Formula & Space group & Theory & Result \\
\hline
Hg2ZnSTe2 & Imm2 & DFT (PBEsol) & volume of the unit cell (12 atoms) 348.2 Å³ \\
Ag2CuSbO4 & P1 & r2SCAN+rVV10 & volume of the unit cell 314.6 Å³; number of formula units Z 3 \\
SnSSe & Cm & DFT (PBEsol) & unit cell volume 594.8 Å³; number of atoms in the cell 24 \\
Sn2GePb2 & Imm2 & PET-OMAD-S (machine-learned potential) & unit cell volume 695.6 Å³; number of atoms in the cell 20 \\
ScLuO₃ & P3m1, #156 & MACE-MPA-0 (machine-learned potential) & cell volume (5 atoms) 59.98 Å³ \\
SrCaO₂ & P4̄m2, #115 & DFT (r2SCAN) & unit cell volume (4 atoms) 78.56 Å³; volume per atom 19.64 Å³ \\
SbI₃Cl₃F₅ & P1, #1 & PBE+D3(BJ) & unit cell volume (12 atoms) 322.7 Å³; volume per atom 26.89 Å³ \\
GaBiO₄ & Cmmm, #65 & hybrid DFT (HSE06) & unit cell volume 139.5 Å³; number of atoms in the cell 12; volume per atom 11.63 Å³ \\
c-BAs & - & GFN1-xTB (tight binding) & unit cell volume (8 atoms) 104.4 Å³; volume per atom 13.05 Å³ \\
Hf2Au3Li & P4mm & DFT (LDA) & unit-cell volume (6 atoms) 101.7 Å³ \\
kesterite Cu₂ZnSnSe₄ & - & hybrid DFT (HSE06) & unit cell volume 375.5 Å³; number of atoms in the cell 16 \\
Cd₂Sn₂As₂BiSb & C2, #5 & hybrid DFT (HSE06) & unit-cell volume 514.8 Å³; number of formula units Z 2 \\
ReSSe & R3m, #160 & rev-vdW-DF2 & cell volume (hexagonal axes, 9 atoms) 168.4 Å³ \\
ZrPtGe₂ & Pmn2₁, #31 & DFT (PBE) & conventional cell volume 145.0 Å³; number of atoms in the cell 8 \\
Ca₂Co₄Ge₃P & P4mm, #99 & DFT (r2SCAN) & volume of the conventional unit cell 155.0 Å³; number of atoms in the cell 10 \\
La₂CrO₆ & I4̄2m, #121 & PET-OMAD-S (machine-learned potential) & volume of the unit cell 289.6 Å³; number of atoms in the cell 18 \\